First-principles data

formula & symmetry & functional & phonon free energy F$_{ph}$(50 K) [meV atom⁻¹] & phonon free energy F$_{ph}$(100 K) [meV atom⁻¹] & phonon free energy F$_{ph}$(200 K) [meV atom⁻¹] & phonon free energy F$_{ph}$(298 K) [meV atom⁻¹] & phonon free energy F$_{ph}$(600 K) [meV atom⁻¹] & phonon free energy F$_{ph}$(1000 K) [meV atom⁻¹] \\
\hline
orthorhombic LaTaON$_{2}$ & Pmc2$_{1}$ & r2SCAN & 60 & 58 & 46 & 26 & -72 & -258 \\
monoclinic SbTeSe & C2/m & r²SCAN+rVV10 & 18 & 10 & -21 & -63 & -238 & -529 \\